First-principles data

compound  space group  method  result
Sr2BiScO6  P2_1/c  DFT (r2SCAN)  quadrupole coupling size (Bi) 26.0 MHz; highest NQR line (Bi) 4.17 MHz; field gradient Vzz (Sc) 0.32 ×10²¹ V/m²; field gradient's asymmetry (Sc) 0.26; quadrupole coupling size (Sc) 1.71 MHz; highest NQR line (Sc) 0.364 MHz
RuCu2Al3  P4/mmm  DFT (r2SCAN)  quadrupole coupling size (Cu) 17.7 MHz; highest NQR line (Cu) 8.85 MHz
CrMn5Ru2  C2  DFT (r2SCAN)  quadrupole coupling size (Ru) 27.7 MHz; highest NQR line (Ru) 7.43 MHz
ordered CsI0.5Br0.5  R-3m  r2SCAN+rVV10  quadrupole coupling size (I) 27.7 MHz; highest NQR line (I) 8.31 MHz; field gradient Vzz (Br) -0.84 ×10²¹ V/m²; field gradient's asymmetry (Br) 0.00; quadrupole coupling size (Br) 6.25 MHz; highest NQR line (Br) 3.12 MHz
Sc2CoCu  P4/mmm  DFT (r2SCAN)  quadrupole coupling size (Co) 25.8 MHz; highest NQR line (Co) 5.53 MHz; field gradient Vzz (Cu) 0.59 ×10²¹ V/m²; field gradient's asymmetry (Cu) 0.00; quadrupole coupling size (Cu) 3.12 MHz; highest NQR line (Cu) 1.56 MHz
Sr2ZnSbS5  Cmc2_1  DFT (r2SCAN)  quadrupole coupling size (Sb) 95.7 MHz; highest NQR line (Sb) 28.7 MHz
MnNi2Cu  P4/mmm  DFT (r2SCAN)  quadrupole coupling size (Ni) 4.76 MHz; highest NQR line (Ni) 2.38 MHz; field gradient Vzz (Cu) 0.95 ×10²¹ V/m²; field gradient's asymmetry (Cu) 0.00; quadrupole coupling size (Cu) 5.04 MHz; highest NQR line (Cu) 2.52 MHz
YFePdSi2  I-4m2  DFT (r2SCAN)  quadrupole coupling size (Pd) 43.3 MHz; highest NQR line (Pd) 13.0 MHz; field gradient Vzz (Si) 1.66 ×10²¹ V/m²; field gradient's asymmetry (Si) 0.90
SrCaMn2O6  Pmc21  r2SCAN+U  quadrupole coupling size (Ca) 1.68 MHz; highest NQR line (Ca) 0.336 MHz; field gradient Vzz (Mn) 0.106 ×10²¹ V/m²; field gradient's asymmetry (Mn) 0.31; quadrupole coupling size (Mn) 0.846 MHz; highest NQR line (Mn) 0.249 MHz
LiEuB3S6  Cc  DFT (r2SCAN)  quadrupole coupling size (Eu) 123 MHz; highest NQR line (Eu) 33.3 MHz
NbNiSi2  P4/nmm  DFT (r2SCAN)  quadrupole coupling size (Ni) 7.12 MHz; highest NQR line (Ni) 3.56 MHz
TiTaSe4  P2/m  r2SCAN+rVV10  quadrupole coupling size (Ta) 1181 MHz; highest NQR line (Ta) 251 MHz
BaZn3Al4  P4/mmm  DFT (r2SCAN)  quadrupole coupling size (Al) 3.62 MHz; highest NQR line (Al) 1.09 MHz
Ag3GeCl2F6  C2/m  DFT (r2SCAN)  quadrupole coupling size (Cl) 27.1 MHz; highest NQR line (Cl) 13.7 MHz
CsLiSnS2  C2/m  r2SCAN+rVV10  quadrupole coupling size (Li) 0.045 MHz; highest NQR line (Li) 0.023 MHz; field gradient Vzz (Sn) -15.4 ×10²¹ V/m²; field gradient's asymmetry (Sn) 0.25
BaCoRuGe2  I-4m2  DFT (r2SCAN)  quadrupole coupling size (Co) 8.47 MHz; highest NQR line (Co) 1.80 MHz; field gradient Vzz (Ru) 3.07 ×10²¹ V/m²; field gradient's asymmetry (Ru) 0.09; quadrupole coupling size (Ru) 34.2 MHz; highest NQR line (Ru) 10.2 MHz
Cu2MgSi4O12  P-1  DFT (r2SCAN)  quadrupole coupling size (Mg) 10.3 MHz; highest NQR line (Mg) 2.74 MHz
Ca8InN4  I4/m  DFT (r2SCAN)  quadrupole coupling size (N) 0.481 MHz; highest NQR line (N) 0.477 MHz
La3MnAl3Ge2  P-62m  DFT (r2SCAN)  quadrupole coupling size (Mn) 28.4 MHz; highest NQR line (Mn) 8.53 MHz; field gradient Vzz (Al) -1.95 ×10²¹ V/m²; field gradient's asymmetry (Al) 0.01; quadrupole coupling size (Al) 6.92 MHz; highest NQR line (Al) 2.08 MHz
Rb2Ag2TiSe4  C222  r2SCAN+rVV10  quadrupole coupling size (Ti) 7.64 MHz; highest NQR line (Ti) 1.64 MHz; field gradient Vzz (Se) 9.38 ×10²¹ V/m²; field gradient's asymmetry (Se) 0.72
Sr2HfPd3Sb4  P-4m2  DFT (r2SCAN)  quadrupole coupling size (Hf) 372 MHz; highest NQR line (Hf) 79.7 MHz
Ca2InGaO5  Cmc21  DFT (r2SCAN)  quadrupole coupling size (Ga) 19.5 MHz; highest NQR line (Ga) 10.6 MHz
TaNb2Rh5  Pbam  DFT (r2SCAN)  quadrupole coupling size (Nb) 6.73 MHz; highest NQR line (Nb) 1.08 MHz
Cs2Am(AsO4)2  I4_1/amd  DFT (r2SCAN)  quadrupole coupling size (As) 14.2 MHz; highest NQR line (As) 8.15 MHz